First-principles data

Calculations on Pd3In [Pm-3m] (+1.6% uniaxial strain along [110]) with PBEsol+DMFT yield a γ of 4.844 mJ/(mol K²).